Task: estimate the r²SCAN result for Sr4AuZn3 (Pmm2) (-1% biaxial strain in the (001) plane).
Answer: longest Au bond length in the first coordination shell 2.686 Å and εzz (z normal to the (001) plane) 1.306 %